First-principles data

trigonal Ga3AlP2Sb2 (P3m1, trigonal) by SevenNet-0 (machine-learned potential) -> conventional cell volume 199.3 Å³, number of formula units Z 1